At the r²SCAN level, Fe2Ni3Pd4 (space group C2/m) shows an energy above hull of 95 meV/atom, a cohesive energy of 4.46 eV/atom, a states at Fermi level of 0.88 per eV per atom, an unenhanced Sommerfeld coefficient of 18.63 mJ/(mol K²) and a density of 10.12 g/cm³.